compound & symmetry & case & theory & reflectance contrast between polarisations at 555 nm [points] \\
\hline
tetragonal Ge1 Mn1 Sr8 & P4/nmm & wavelength: 555, thickness: 10 & r2SCAN & 4 \\